formula & space group & system & functional & remark & substitution energy [eV] \\
\hline
LaFeSn₃ & I4mm, #107 & Ni_Fe defect, 1 of 5 replaced & DFT-r2SCAN & - & -1.40 \\
Ca2IrRhGe4 & Amm2 & Bi substituting for Ge (next to 1 Ge, 2 Ir and 1 Rh), 1 in 16 & mBEEF & doubtful: it includes the strain energy of another functional's geometry & 0.71 \\
Sr₂LaRh₄Sb₃ & C222, #21 & Ru_Rh defect (site 1 of 3), 1 of 12 replaced & DFT-r2SCAN & doubtful: it includes the strain energy of another functional's geometry & 0.70 \\
ZnGa₄GeN₆ & Cm, #8 & B_Ga defect (site 1 of 2), 1 of 12 replaced & r²SCAN+D3(BJ)-ATM & doubtful: the cell isn't fully relaxed & 0.84 \\
Ca₂BiAs & P4/mmm, #123 & Sn_Bi defect, 1 of 8 replaced & r²SCAN+SOC & - & 0.32 \\
SrRuCoAs2 & I-4m2 & Ba substituting for Sr, 1 in 5 & DFT-HSE06 & - & -0.04 \\
AgInSe₂ & R3̄m, #166 & Ni_Ag defect, 1 of 7 replaced & SCAN+rVV10 & doubtful: it includes the strain energy of another functional's geometry & -0.04 \\
SnPt₂Se₆ & - & In_Sn defect in a sheet, 1 of 4 replaced & DFT-PBEsol & - & 0.80 \\